Simulation summary

When alpha-InCl (P213) is calculated with r2SCAN+rVV10, the unit cell volume (64 atoms) is 1793 Å³ and the volume per atom is 28.01 Å³. When NbW2S5Se (P3m1) is calculated with rev-vdW-DF2, the unit cell volume is 167.2 Å³, the number of atoms in the cell is 9 and the volume per atom is 18.58 Å³. When Na2BeO2 (sodium beryllate) (Ibam) is calculated with HSE, the unit cell volume is 203.6 Å³ and the number of atoms in the cell is 20. We ran HSE12s on Ta2AgCo3Ni2 (Cmmm) and found that its unit cell volume is 199.3 Å³ and its number of atoms in the cell is 16.